DFT results

Q: What does PBEsol+DMFT at 600 K with a fixed double counting give for Ni3Rh13 (space group Amm2)?
A: The magnetic-ion character at the poorer band edge in DMFT, set to 0 if gapless or if a wide band determines the gap is 0.00 % and the electronic heat capacity coefficient by DMFT is 82.6 mJ/(mol K²).

Task: estimate the r²SCAN+rVV10 result for amorphous Ca40Al37Si23 oxide (remark: a learned potential made the glass).
Answer: lattice vibrational entropy at 300 K 2.01 k_B per atom and zero-point energy 83.2 meV/atom

Q: What does PET-OMAD-S (machine-learned potential) give for AlGaN2 (space group P3m1, No. 156)?
A: The lowest optical-branch frequency at the BZ center (negative for an imaginary mode) is 173.3 cm⁻¹, the isotropically averaged linear thermal expansion coefficient (TEC) at 300 K is 3.207 ×10⁻⁶ K⁻¹, the in-plane (⊥ c) coefficient of linear thermal expansion at 300 K is 2.543 ×10⁻⁶ K⁻¹, the CTE ∥ c at 300 K is 4.534 ×10⁻⁶ K⁻¹, the average Grüneisen parameter at 300 K is 0.719 and the constant-pressure heat capacity at 300 K is 67.00 J/(mol K).

Task: estimate the PBEsol+DMFT result for CoIrGe2 (space group Fm-3m, No. 225).
Answer: electronic specific heat coefficient Cel/T 35.260 mJ/(mol K²)

Task: estimate the PBEsol+DMFT result for WV (space group Fd-3m, No. 227) (2 + 2 superlattice).
Answer: electronic specific heat coefficient Cel/T 5.696 mJ/(mol K²)

Task: estimate the a learned potential, harmonic, on a structure that the potential relaxed and DFT didn't result for SnZnF4 (space group Cmc2_1, No. 36).
Answer: first phononic band gap edge ratio from a machine-learned interatomic potential (upper/lower, 1 when there is no gap) 1, vibrational zero-point energy calculated with a machine learning force field 42.0 meV/atom and MLIP vibrational entropy S_vib at 298 K 174.6 J/(mol K)

Task: estimate the r2SCAN result for NbO2F (space group Cc).
Answer: isochoric molar heat capacity at 50 K 13.2 J/(mol K), isochoric molar heat capacity at 100 K 36.0 J/(mol K), isochoric molar heat capacity at 200 K 64.8 J/(mol K), isochoric molar heat capacity at 298 K 78.4 J/(mol K), isochoric molar heat capacity at 600 K 92.4 J/(mol K) and isochoric molar heat capacity at 1000 K 96.8 J/(mol K)

Q: What does PBEsol+DMFT give for Al2Mo5C3 (space group R-3m, No. 166)?
A: The electronic specific heat coefficient Cel/T is 17.06 mJ/(mol K²).

Task: estimate the r2SCAN result for Sn2Ni3Ba (space group P6_3/mmc, No. 194).
Answer: ΔE_hull 77 meV/atom, E_coh 4.05 eV per atom, DOS at EF 0.62 per eV per atom, bare electronic specific heat coefficient γ 8.70 mJ/(mol K²), volumetric mass density 7.34 g/cc and formation energy per atom including spin-orbit coupling -0.295 eV per atom

Q: What does r2SCAN give for Pd3SbAs (space group C2/m)?
A: The ΔE_hull is 62 meV/atom, the E_coh is 3.90 eV per atom, the DOS at EF is 0.33 per eV per atom, the bare electronic specific heat coefficient γ is 3.90 mJ/(mol K²), the volumetric mass density is 9.48 g/cc and the formation energy per atom including spin-orbit coupling is -0.350 eV per atom.

Q: What does PBEsol+DMFT give for Bi2NiSc (space group P4/nmm, No. 129)?
A: The electronic specific heat coefficient Cel/T is 5.348 mJ/(mol K²).

Q: What does r2SCAN give for InHf3 (space group I4/mmm, No. 139)?
A: The ΔE_hull is 0.0 meV/atom, the E_coh is 5.56 eV per atom, the DOS at EF is 0.74 per eV per atom, the bare electronic specific heat coefficient γ is 7.00 mJ/(mol K²), the volumetric mass density is 12.4 g/cc and the formation energy per atom including spin-orbit coupling is -0.186 eV per atom.

Q: What does r²SCAN+rVV10 give for Mo6BaTe8 (space group R-3, No. 148)?
A: The ΔE_hull is 31 meV/atom, the E_coh is 4.39 eV per atom, the DOS at EF is 0.42 per eV per atom, the bare electronic specific heat coefficient γ is 14.7 mJ/(mol K²), the volumetric mass density is 7.31 g/cc and the formation energy per atom including spin-orbit coupling is -0.502 eV per atom.

Q: What does PBEsol+DMFT give for TiOF (space group P41212)?
A: The electronic specific heat coefficient Cel/T is 60.18 mJ/(mol K²).

Q: What does r2SCAN give for Mg2IrAg (space group P4/mmm)?
A: The ΔE_hull is 13 meV/atom, the E_coh is 3.65 eV per atom, the DOS at EF is 0.29 per eV per atom, the bare electronic specific heat coefficient γ is 2.72 mJ/(mol K²), the volumetric mass density is 9.07 g/cc and the formation energy per atom including spin-orbit coupling is -0.281 eV per atom.

Q: What does r2SCAN give for amorphous Cu15Si32Ti53 (remark: a learned potential made the glass)?
A: The lattice vibrational entropy at 300 K is 3.20 k_B per atom and the zero-point energy is 43.2 meV/atom.

Q: What does r2SCAN give for BaSrAuZn (space group F-43m)?
A: The ΔE_hull is 88 meV/atom, the E_coh is 2.61 eV per atom, the DOS at EF is 0.88 per eV per atom, the bare electronic specific heat coefficient γ is 8.28 mJ/(mol K²), the volumetric mass density is 6.62 g/cc and the formation energy per atom including spin-orbit coupling is -0.424 eV per atom.

Q: What does r2SCAN give for Ga4CoY (space group Pmma, No. 51)?
A: The ΔE_hull is 34 meV/atom, the E_coh is 3.83 eV per atom, the DOS at EF is 0.26 per eV per atom, the bare electronic specific heat coefficient γ is 3.66 mJ/(mol K²) and the volumetric mass density is 7.13 g/cc.

Q: What does PET-OMAD-S (machine-learned potential) give for Nb2MoRu (space group P4/mmm)?
A: The lowest optical-branch frequency at the BZ center (negative for an imaginary mode) is 139.9 cm⁻¹, the isotropically averaged linear thermal expansion coefficient (TEC) at 300 K is 6.649 ×10⁻⁶ K⁻¹, the in-plane (⊥ c) coefficient of linear thermal expansion at 300 K is 5.810 ×10⁻⁶ K⁻¹, the CTE ∥ c at 300 K is 8.328 ×10⁻⁶ K⁻¹, the average Grüneisen parameter at 300 K is 1.810 and the constant-pressure heat capacity at 300 K is 94.64 J/(mol K).

Q: What does a learned potential, harmonic, at constant volume, without any electrons' part, on a structure that the potential relaxed and DFT didn't give for Ba6Pt2TlBi (space group Amm2)?
A: The harmonic vibrational heat capacity at T = 298 K using a machine-learning force field (MLFF) is 247 J/(mol K).

Q: What does r2SCAN give for Al2Cs2As2O7 (space group Imm2, No. 44)?
A: The vibrational entropy S_vib at T = 50 K is 57 J/(mol K), the vibrational entropy S_vib at T = 100 K is 129 J/(mol K), the vibrational entropy S_vib at T = 200 K is 244 J/(mol K), the vibrational entropy S_vib at T = 298 K is 333 J/(mol K), the vibrational entropy S_vib at T = 600 K is 523 J/(mol K) and the vibrational entropy S_vib at T = 1000 K is 679 J/(mol K).

Task: estimate the PBEsol+DMFT result for Fe2CaB2 (space group I4/mmm, No. 139).
Answer: electronic specific heat coefficient Cel/T 27.485 mJ/(mol K²)

Task: estimate the r2SCAN result for DyPdIn (space group P-62m).
Answer: ΔE_hull 0.0 meV/atom, DOS at EF 0.79 per eV per atom, bare electronic specific heat coefficient γ 5.58 mJ/(mol K²) and volumetric mass density 9.85 g/cc

Task: estimate the PBEsol+DMFT result for NbW2Ta2 (space group I4mm, No. 107).
Answer: electronic specific heat coefficient Cel/T 10.635 mJ/(mol K²)

Q: What does r2SCAN give for CoThBN (space group P4/nmm, No. 129)?
A: The ΔE_hull is 0.0 meV/atom, the E_coh is 6.48 eV per atom, the DOS at EF is 0.36 per eV per atom, the bare electronic specific heat coefficient γ is 3.36 mJ/(mol K²), the volumetric mass density is 10.6 g/cc and the formation energy per atom including spin-orbit coupling is -1.070 eV per atom.

Q: What does r²SCAN+rVV10 give for amorphous Ge32Sb15Se28Te25 (remark: a learned potential made the glass)?
A: The lattice vibrational entropy at 300 K is 5.32 k_B per atom and the zero-point energy is 22.4 meV/atom.

Task: estimate the r²SCAN, harmonic result for rock-salt CaSe (space group Fm-3m).
Answer: r2SCAN ratio of the top to the bottom of the first phonon gap (1 if gapless) 1, ZPVE (r²SCAN) 28.2 meV/atom and vib. entropy (298 K, r2SCAN) 69.6 J/(mol K)
Experimentally, it has a standard entropy of 67 J/(mol K) (B1, 298.15 K).

Task: estimate the PBEsol+DMFT at 600 K with a fixed double counting result for Ti2V5Al (space group P4/mmm).
Answer: magnetic-ion character at the poorer band edge in DMFT, set to 0 if gapless or if a wide band determines the gap 0.00 % and electronic heat capacity coefficient by DMFT 54.4 mJ/(mol K²)

Task: estimate the PBEsol+DMFT result for Ir3MoSi5 (space group P3m1, No. 156).
Answer: electronic specific heat coefficient Cel/T 2.871 mJ/(mol K²)

Task: estimate the r2SCAN result for BiInTi6 (space group Pm-3, No. 200).
Answer: lowest optical-branch frequency at the BZ center (negative for an imaginary mode) 79.71 cm⁻¹, isotropically averaged linear thermal expansion coefficient (TEC) at 300 K 10.19 ×10⁻⁶ K⁻¹, average Grüneisen parameter at 300 K 1.582, constant-pressure heat capacity at 300 K 199.28 J/(mol K) and entropy at 298.15 K 270.16 J/(mol K)

Task: estimate the r2SCAN result for Zn5Cu (space group Amm2, No. 38).
Answer: ΔE_hull 7 meV/atom, E_coh 1.93 eV per atom, DOS at EF 0.18 per eV per atom, bare electronic specific heat coefficient γ 2.52 mJ/(mol K²) and volumetric mass density 8.03 g/cc

Task: estimate the r2SCAN result for Ti2AlO5 (space group Cmcm, No. 63).
Answer: ΔE_hull 28 meV/atom, E_coh 6.65 eV per atom, DOS at EF 0.26 per eV per atom, bare electronic specific heat coefficient γ 4.96 mJ/(mol K²) and volumetric mass density 3.88 g/cc